Calculated properties

## ZnGexSi1−xP2 (x = 0.875) (I-42d), random alloy
hybrid DFT (HSE06) results
gaps to the conduction edge at other points (zone-boundary point k = (0.5, 0.5, 0)): 2.13 eV